{"formula": "Ba5Si2N6", "sg": "P212121", "xc": "r2SCAN", "remark": "signs depend on the cell's orientation", "ionic Pockels tensor component r63^ion [pm/V]": 0.82, "ionic Pockels tensor component r41^ion [pm/V]": 0.81, "ionic Pockels tensor component r52^ion [pm/V]": 0.50}
{"formula": "CaAl12O19", "sg": "P63mc", "xc": "r2SCAN", "remark": "signs depend on the cell's orientation", "ionic Pockels tensor component r33^ion [pm/V]": 0.73, "ionic Pockels tensor component r51^ion [pm/V]": -0.58, "ionic Pockels tensor component r13^ion [pm/V]": -0.07}